Calculated properties

Calculations on monoclinic Tl5AtCl4 (No. 12) with r2SCAN+rVV10 yield an energy above the ground-state hull of 38 meV atom⁻¹, a density of 6.80 g/cc and a ΔE_f with SOC of -0.952 eV/atom. With r2SCAN+rVV10, we obtain for monoclinic TcI3Br (No. 11) an energy above the ground-state hull of 38 meV atom⁻¹, a cohesive energy of 2.76 eV/atom, a density of 5.55 g/cc and a ΔE_f with SOC of -0.259 eV/atom. In the lab, RbH (Fm-3m) shows a cohesive energy of 1.82 eV per atom and a density of 2.59 g/cm³ (rock-salt). Calculations on NaCl-type RbH with r2SCAN+rVV10 yield an energy above the ground-state hull of 0.0 meV atom⁻¹, a cohesive energy of 1.86 eV/atom and a density of 2.73 g/cc. With r2SCAN+rVV10, we obtain for hexagonal Cs6AmS4 (No. 186) an energy above the ground-state hull of 22 meV atom⁻¹, a cohesive energy of 3.22 eV/atom, a density of 4.44 g/cc and a ΔE_f with SOC of -1.432 eV/atom. Calculations on CsAgCdBr4 (P21/m) with r2SCAN+rVV10 yield an energy above the ground-state hull of 59 meV atom⁻¹, a cohesive energy of 2.74 eV/atom and a density of 4.81 g/cc. Calculations on tetragonal Hf2Pd2GaSb (No. 122) with DFT-r2SCAN yield an energy above the ground-state hull of 0.0 meV atom⁻¹, a cohesive energy of 5.15 eV/atom, a density of 10.47 g/cc and a ΔE_f with SOC of -0.765 eV/atom. Experiment gives NiSO4 (orthorhombic (I), Cmcm) a density of 4.01 g/cm³ (X-ray density, X-ray diffraction). Calculations on orthorhombic NiSO4 (No. 31) with r2SCAN+U yield an energy above the ground-state hull of 49 meV atom⁻¹ and a density of 4.09 g/cc. With r2SCAN+rVV10, we obtain for monoclinic C16H13NO5S2Se (No. 4) an energy above the ground-state hull of 249 meV atom⁻¹, a cohesive energy of 5.00 eV/atom and a density of 1.90 g/cc. Calculations on PtSc6I10 (P-1) with r2SCAN+rVV10 yield an energy above the ground-state hull of 0.0 meV atom⁻¹, a cohesive energy of 4.05 eV/atom, a density of 5.20 g/cc and a ΔE_f with SOC of -1.331 eV/atom. Calculations on honeycomb layered Na3Co2SbO6 with r2SCAN+U yield an energy above the ground-state hull of 0.0 meV atom⁻¹, a density of 5.05 g/cc and a ΔE_f with SOC of -1.727 eV/atom. With r2SCAN+rVV10, we obtain for Pb4I3Br5 (P3m1) an energy above the ground-state hull of 28 meV atom⁻¹, a cohesive energy of 2.92 eV/atom, a density of 5.90 g/cc and a ΔE_f with SOC of -0.816 eV/atom. Calculations on monoclinic Ba2P6O17 (No. 14) with DFT-r2SCAN yield an energy above the ground-state hull of 28 meV atom⁻¹, a cohesive energy of 5.45 eV/atom and a density of 2.68 g/cc.